1. sodium cerium nitride (NaCe<sub>2</sub>N<sub>3</sub>) (Immm): DFT-r2SCAN energy above hull (E<sub>hull</sub>) 0.0 meV per atom, E<sub>coh</sub> 5.21 eV per atom, density 6.12 g cm⁻³